First-principles data

LDA gives a nanosheet of rhombohedral BiScTe₃ (space group R3m) (layer count 1) a cleavage energy of 0.41 J/m².

HSE06 gives a neutral silicon antisite on the manganese site (Si_Mn) in orthorhombic MnSiY (space group Pnma) (24-site supercell) a density of electronic states g(E) within roughly 0.4 eV on either side of the Fermi level of 0.440 states/eV per atom, a degree of spin polarisation around E_F of -7.44 %, a total spin magnetic moment of the cell of 3.063 μB and a maximum atom-resolved spin moment of 4.126 μB.

r2SCAN predicts that LiRh3Sn5 (space group Pbcm) has a V/N of 19.0 A^3/atom.

r2SCAN+rVV10 predicts that PtIrTe6 (space group R-3) has a real permittivity ε′ at 633 nm of 6.2 and an Im(ε) at 633 nm of 29.

r2SCAN predicts that orthorhombic Au₂Ga₃Zr₂ (space group Cmcm) has a density of states at the Fermi level with spin-orbit coupling of 0.38 per eV per atom.

r2SCAN with spin–orbit coupling gives conduction-band electrons in monoclinic MgO₁₆W₄Zn₃ (space group P2) a thermopower at 600 K for a doping level of 1e+18 cm⁻³ of -680 μV/K, a thermopower at 600 K for a doping level of 1e+19 cm⁻³ of -483 μV/K, a thermopower at 600 K for a doping level of 1e+20 cm⁻³ of -289 μV/K and a thermopower at 600 K for a doping level of 1e+21 cm⁻³ of -123 μV/K.

HSE06 predicts that lanthanum incorporated on the barium sublattice (La_Ba) (10-fold site) in monoclinic barium iridium trioxide (space group C2/c) (1/6 substitution) (remark: doubtful: it includes the strain energy of another functional's geometry) has a substitutional energy of -2.39 eV.

r2SCAN+rVV10 shifted to the HSE06 gap predicts that orthorhombic C₈H₄N₄O₂Pb (space group C222₁) has a RI at 589 nm (along a) of 1.85, a refractive index for 589 nm light polarised parallel to the b-axis of 2.14 and a n (E ∥ c, λ = 589 nm) of 1.79.

r2SCAN predicts that hexagonal Au₆Si₃Y₂ (space group P-62m) has a position of the reflectivity dip of 440 nm and a dip reflectance of 38 %.

r2SCAN+rVV10 gives amorphous Al67Sc33 oxide (remark: a learned potential made the glass) a κ_min (Cahill-Pohl, 300 K) of 1.4 W/m·K, a Cahill-Pohl lower limit to the thermal conductivity at high T of 1.8 W/m·K, a compressional wave velocity of 7.55 km s⁻¹ and a shear sound velocity of 4.13 km s⁻¹.

r2SCAN+U predicts that trigonal Br₆CdCeK (space group P-31c) has a closest Cd–Br contact distance of 2.80 Å, a closest Ce–Br contact distance of 2.93 Å and a closest K–Br contact distance of 3.30 Å.

r2SCAN predicts that CuCrO2 (space group R-3m) (remark: the highest of several in any direction; with HSE06's ε∞) has an ω_LO(q → 0) of 769 cm-1.